Al2AsSb [P4/mmm] / DFT-PBEsol / unit cell volume (4 atoms) 83.24 Å³ / volume per atom 20.81 Å³
Nb1 O4 Y1 [No. 65] / LAK / cell volume V (12 atoms) 162.5 Å³ / volume per atom 13.54 Å³
Au3 Rh1 [No. 221] / DFT-PBEsol / unit cell volume (4 atoms) 64.24 Å³ / volume per atom 16.06 Å³
Hf3 Mo5 Si4 [No. 6] / DFT-r2SCAN / unit cell volume 191.9 Å³ / number of atoms in the cell 12